Calculated properties

Task: estimate the r2SCAN result for Ag1 Au1 Cu1 Zn1 (#216).
Answer: unit cell volume (16 atoms) 238.6 Å³ and volume per atom 14.91 Å³

Task: estimate the r2SCAN result for ordered Sn0.125Ge0.875 (#215).
Answer: unit cell volume (8 atoms) 194.6 Å³

Q: What does PET-OMat-S (machine-learned potential) give for As1 I1 La1 Na1 (#123)?
A: The unit cell volume (4 atoms) is 126.8 Å³.

Q: What does r2SCAN give for CsK2HgF6 (P21/c)?
A: The unit cell volume is 405.2 Å³ and the number of atoms in the cell is 20.